First-principles data

With DFT-r2SCAN, we obtain for Ge$_{2}$MnZr$_{6}$ (P$\bar{6}$2m) a width of hyperbolic range of 0.00 eV and a mean interband ε2 from 800 to 2500 nm of 45.

Calculations on AgPtSr$_{2}$Zn$_{6}$ (C2/m) with DFT-r2SCAN yield a width of hyperbolic range of 0.00 eV and a mean interband ε2 from 800 to 2500 nm of 45.

With r2SCAN+rVV10, we obtain for Bi$_{2}$In$_{3}$Mg$_{2}$ (C2/m) a width of hyperbolic range of 0.00 eV and a mean interband ε2 from 800 to 2500 nm of 63.

Calculations on CCr$_{2}$Ru (R3m) with DFT-r2SCAN yield a width of hyperbolic range of 0.00 eV and a mean interband ε2 from 800 to 2500 nm of 65.